DFT results

[r²SCAN+rVV10] monoclinic MnBaSiSe4 [P2_1/m, #11]: bulk modulus K = 35 GPa
[r²SCAN+rVV10] NH4NO3 phase II: heat of formation = -0.57 eV/atom; vs experiment: formation enthalpy -363 kJ/mol (II, 291 K)
[r²SCAN] tetragonal TiHf3CN3 [P4/mmm, #123]: mass per unit volume = 11.66 g/cm3, average nearest-neighbor distance = 2.211 Å, a-axis lattice constant = 3.166 Å, c-axis lattice parameter = 9.060 Å, mean Ti-site bond distance (CN = 6) = 2.249 Å
[r²SCAN+rVV10] η′-Cu6Sn5(110) on a cubic SrCl2(111) substrate, lattice match 2 (remark: this method failed a lab check: work of separation): work per unit area to separate the interface into two free surfaces = 0.421 J/m^2
[r²SCAN] monoclinic Pd2IrY8 [C2/m, #12]: density of states at the Fermi level = 0.88 per eV per atom
[r²SCAN+rVV10] C14H10F6N2 [P-1]: per-atom electron population of the occupied C(2p) states = 2.5, normalized first moment of the occupied C 2p projected density of states about the VBM = -5.47 eV, per-atom electron population of the occupied H(1s) states = 0.6, normalized first moment of the occupied H 1s projected density of states about the VBM = -5.31 eV, per-atom electron population of the occupied N(2p) states = 3.4, normalized first moment of the occupied N 2p projected density of states about the VBM = -4.04 eV
[r²SCAN+U] tetragonal Mn5Sr5O13 [P4/m, #83]: mean force-constant self-term for Sr = 119 N/m, mean force-constant self-term for Mn = 334 N/m, mean force-constant self-term for O = 167 N/m
[r²SCAN] rhombohedral IrZnF6 [R-3, #148], (10-11) surface plane, outermost layer half a layer of Zn, subsurface F: occupied surface-state energy referenced to the valence band top = 0.30 eV, average surface stress (f_xx + f_yy)/2 (positive in tension) = -0.9 N/m